Computed values

* TiMoVN3 [Imm2]: PET-OMat-S (machine-learned potential) unit cell volume (12 atoms) 114.5 Å³
* Hf3Cr3C4 [P3m1, No. 156]: GGA-PBEsol unit cell volume 121.0 Å³, number of formula units Z 1, volume per atom 12.10 Å³